Pt2IrTe6 (No. 12) was studied in vdW-DF-C09, where its cell volume equals 447.4 Å³ and its number of atoms in the cell equals 18.